Task: estimate the DFT (r2SCAN) result for O6PtSbZn [P-31c].
Answer: average second-order on-site IFC of Zn atoms 76 N/m, average second-order on-site IFC of Pt atoms 761 N/m, average second-order on-site IFC of Sb atoms 442 N/m and average second-order on-site IFC of O atoms 227 N/m